When Ba4GeBr4 (C2/m, monoclinic) is calculated with PET-MAD-S 1.6 (machine-learned potential), the conventional cell volume is 792.9 Å³ and the number of atoms in the cell is 18.
We ran GGA-PBEsol on ScLaCuGa (F-43m) and found that its conventional cell volume (Z = 4) is 340.8 Å³ and its volume per atom is 21.30 Å³.